First-principles data

AgZn4Al in F-43m by r²SCAN -> energy above hull (E_hull) 82 meV per atom, crystal binding energy relative to isolated atoms 2.00 eV/atom, DOS(EF) 0.23 per eV per atom, Sommerfeld constant without mass enhancement 3.24 mJ/(mol K²), volumetric mass density 7.26 g/cm3